Compound; Space group; Functional; Remark; Result
FePt₃; Pmmm; DFT-PBE; -; conventional cell volume (4 atoms) 59.66 Å³
TaZrTi₂Si₄; Pmmm; PET-MAD-S 1.6 (machine-learned potential); -; "conventional cell volume 126.0 Å³; number of atoms in the cell 8"
Ti2SnB; R-3m; DFT (r2SCAN); -; "conventional cell volume (hexagonal axes, Z = 6) 364.1 Å³; volume per atom 15.17 Å³"
Pd₃PbSn₅; P4/nmm; DFT (r2SCAN); -; "conventional cell volume (18 atoms) 419.9 Å³; volume per atom 23.33 Å³"
Mg15BeSn16O48; R3; r2SCANh; -; "conventional cell volume (hexagonal axes) 2676 Å³; number of formula units Z 3; volume per atom 11.15 Å³"
Cu₂Zn₃O₄; Pca2₁; DFT (r2SCAN); -; "conventional cell volume 861.1 Å³; number of atoms in the cell 72; volume per atom 11.96 Å³"
HfNbAl4; F-43m; SCAN; -; "conventional cell volume 391.3 Å³; number of formula units Z 4"
Sn₄SbSe₇; P-3m1; r2SCAN+rVV10; -; "conventional cell volume 316.9 Å³; number of atoms in the cell 12; volume per atom 26.41 Å³"
Ba(IO3)2·H2O; C2/c; hybrid DFT (HSE06); -; "conventional cell volume 739.2 Å³; number of atoms in the cell 48"
Mg₂ZnS₃; P-3m1; DFT-PBEsol; -; conventional cell volume (Z = 1) 101.1 Å³
SbTe2I; Pmma; DFT-PBEsol; -; conventional cell volume (8 atoms) 278.7 Å³
NdYO₂(O₂); Cm; DFT (r2SCAN); -; "conventional cell volume (Z = 2) 164.4 Å³; volume per atom 13.70 Å³"
Rb₃LaPu₂S₆; C2/m; r2SCAN+rVV10; -; "conventional cell volume 697.4 Å³; number of formula units Z 2; volume per atom 29.06 Å³"
MgSn₂As₂; R-3m; OFR2; -; conventional cell volume (hexagonal axes, 15 atoms) 351.6 Å³
NiRh4CuIn2; P4/mmm; DFT (r2SCAN); -; "conventional cell volume 116.7 Å³; number of atoms in the cell 8"
SrLaAlTiO₆; F-43m; DFT (r2SCAN); -; "conventional cell volume (40 atoms) 453.6 Å³; volume per atom 11.34 Å³"
WSeTe; P-6m2; r2SCAN+D3(BJ); -; "conventional cell volume 137.2 Å³; number of formula units Z 2"
YTl₂BiSe₃S; Pm; SevenNet-0 (machine-learned potential); -; conventional cell volume (Z = 1) 236.1 Å³
lithium hexahydroxyplatinate (Li₂Pt(OH)₆); P-3; r2SCAN+rVV10; -; conventional cell volume (Z = 1) 110.0 Å³
MgPt₅P; P4/mmm; TM; -; conventional cell volume (7 atoms) 104.8 Å³
ordered Al₀.₂₅In₀.₇₅P; P-43m; PET-OMat-S (machine-learned potential); -; "conventional cell volume 198.9 Å³; number of atoms in the cell 8"
Ir₂PdNiSi₄; Pm; DFT-PBEsol; -; "conventional cell volume 109.9 Å³; number of formula units Z 1"
K₂Mg₃GeAs₄; C222; r2SCAN+rVV10; -; "conventional cell volume 516.8 Å³; number of formula units Z 2"
In₃GaAlP₂As₃; Cm; PET-OMat-S (machine-learned potential); -; "conventional cell volume 515.3 Å³; number of formula units Z 2; volume per atom 25.77 Å³"
zinc-blende BP; F-43m; PET-MAD-S 1.6 (machine-learned potential); -; "conventional cell volume 93.61 Å³; number of atoms in the cell 8; volume per atom 11.70 Å³"
Rh₆SnSb; Fm-3m; mBEEF; -; "conventional cell volume (32 atoms) 474.9 Å³; volume per atom 14.84 Å³"
TaWSe₃Te; P3m1; DFT (LDA); -; conventional cell volume (Z = 1) 128.4 Å³
Mn₂Co₃Al; P-3m1; SOGGA; -; "conventional cell volume (12 atoms) 132.4 Å³; volume per atom 11.03 Å³"
B3 titanium monocarbide; -; PET-MAD-S 1.6 (machine-learned potential); -; "conventional cell volume (Z = 4) 104.9 Å³; volume per atom 13.11 Å³"
WNb₃; P4/mmm; DFT-PBEsol; -; conventional cell volume (Z = 1) 67.83 Å³
ordered Cr₄Al₀.₅In₀.₅; P-1; DFT-PBEsol; "not the ground state; doubtful: it relaxed to a cell whose proportions differ from the given one's by over 8%"; "conventional cell volume 122.5 Å³; number of atoms in the cell 10"
Ba3MoO6; P21/c; DFT (r2SCAN); -; "conventional cell volume 337.8 Å³; number of formula units Z 2"